First-principles data

At the r2SCAN+D3(BJ) level, Zr$_2$STe$_2$Se in Cm shows a cell volume V of 335.0 Å³ and a number of atoms in the cell of 12.
According to r2SCAN+rVV10, Ba$_4$PdSBr$_2$ in P2/m has a cell volume V (8 atoms) of 284.7 Å³ and a volume per atom of 35.59 Å³.
At the LDA level, 1T-SnSe$_2$ in P$\bar{3}$m1 shows a cell volume V (Z = 1) of 74.87 Å³.
At the r2SCAN level, AcRh in P6$_3$/mmc shows a cell volume V of 108.7 Å³ and a number of formula units Z of 2.